Simulation summary

YbFeTeO6 [P-31c] by r2SCAN+U -> effective density of states in the valence band at 300 K 1.8e+20 cm^-3, energy separation to the next valence band of the same spin 0.00 eV, E_VBM − E_VBM(opposite spin) 0.61 eV
Hf4NbIr3 [I4/mmm] by r2SCAN -> shortest Hf–Ir distance 2.82 angstrom, shortest Hf–Nb distance 2.84 angstrom
La2O2(SO4) [C2/c] by r2SCAN -> averaged La self-IFC 195 N/m, averaged S self-IFC 1222 N/m, averaged O self-IFC 280 N/m
TaNb2W2Mo, (100) thin film, about 10 Å thick (on the ordered crystal's own axes) by BLYP -> E_vac − EF 2.92 eV
LaThN2I [P2_1/m] by r2SCAN+rVV10 -> avg. Bader charge (La) 1.86 e, avg. Bader charge (Th) 2.34 e, avg. Bader charge (N) -1.71 e, avg. Bader charge (I) -0.77 e
Ti2CrPt2CuAl2 [P-4m2] by r2SCAN -> Cr-projected spin moment magnitude from a calculation with spin-orbit coupling 0.45 μ_B
Cu2ZnHfSe4 [I-42m] by r2SCAN+SOC (remark: doubtful) -> mh* (harmonic average over directions) 1.979 mₑ
Ba2Mg2B2TeO10 [Cmce] by HSE06 -> calculated electronic band gap 5.13 eV